1. HfRh5 in Cmmm, #65, (001) plane strained biaxially by +1%: HSE12s DOS within ~0.2 eV of EF 0.688 states/eV per atom, strain energy 3.585 meV per atom, half-trace of the in-plane stress tensor (compression negative) 3.820 GPa